When a tellurium interstitial (Teᵢ) in ordered Cd₀.₈Zn₀.₂Te (R3m, #160) is calculated with r2SCAN+rVV10 with HSE06 band edges, the (1+/0) defect level above the top of the valence band is 0.46 eV and the (1+/0) defect level below the bottom of the conduction band is 1.11 eV.